Bi2EuO4I (P4/mmm); r2SCAN; electron effective mass m* 19.00 mₑ
Cs2ZnPdF6 (Fm-3m); r2SCAN; electron effective mass m* 2.70 mₑ
ErP5O14 (Pnma); r2SCAN; electron effective mass m* 0.54 mₑ
scheelite-type CaSeO4; r2SCAN; electron effective mass m* 0.58 mₑ
AlInMgS4 (I-4); r2SCAN; electron effective mass m* 0.34 mₑ
In3PO4 (P63); r2SCAN; electron effective mass m* 0.50 mₑ
Zn3MgSe3Te (Amm2); PBEsol; electron effective mass m* 0.11 mₑ
CaB2S4 (I4/m); mBEEF (remark: doubtful); electron effective mass m* 1.81 mₑ
GeSb4S7 (P-3m1), biaxially strained by -0.75% in the (0001) plane; GLLB-SC; electron effective mass m* 0.25 mₑ
Tc2AuTlO8 (C2/m); r²SCAN+rVV10; electron effective mass m* 2.90 mₑ
CuBa2LiO4 (P4/mmm); r2SCAN (remark: doubtful); electron effective mass m* 1.37 mₑ
FeN3O3Br (P63mc); LDA (remark: doubtful); electron effective mass m* 4.58 mₑ
Ga2InBa3O8 (C2/m); r2SCAN; electron effective mass m* 5.80 mₑ
KCs2Br3 (P-3m1); r2SCAN; electron effective mass m* 0.39 mₑ
PaYN2Se (I4mm); r2SCAN; electron effective mass m* 1.70 mₑ
SeO2Cl2 (Fdd2); r²SCAN+D3(BJ); electron effective mass m* 0.76 mₑ